According to r²SCAN, Ag2Cu2Ga6O9 (P21/m) (wavelength: 633, thickness: 10) has an a* of 25, a CIELAB b* of 36, a CIELAB chroma of 44, a solar absorptance of a flat surface of 47 %, a daylight transmittance at a film thickness of 10 nm of 83 % and a hyperbolic window width ΔE of 0.57 eV.

According to GGA-PBEsol, BaAgO2 (P4/mmm) (wavelength: 633, thickness: 200) has an a* of 21, a CIELAB b* of 8, a CIELAB chroma of 22, a solar absorptance of a flat surface of 57 % and a hyperbolic window width ΔE of 1.59 eV.